First-principles data

Crystal, Space group, Theory, Result
LiCu₂BP₂O₈(OH)₂, C2/c, DFT (r2SCAN), Li root mean square displacement (1D RMSD) at 0 K 0.099 Å; Cu root mean square displacement (1D RMSD) at 0 K 0.043 Å; H root mean square displacement (1D RMSD) at 0 K 0.149 Å; B root mean square displacement (1D RMSD) at 0 K 0.053 Å; P root mean square displacement (1D RMSD) at 0 K 0.040 Å; O root mean square displacement (1D RMSD) at 0 K 0.057 Å
KGdGeS₄, P2₁, r²SCAN+rVV10, K root mean square displacement (1D RMSD) at 0 K 0.070 Å; Gd root mean square displacement (1D RMSD) at 0 K 0.037 Å; Ge root mean square displacement (1D RMSD) at 0 K 0.042 Å; S root mean square displacement (1D RMSD) at 0 K 0.056 Å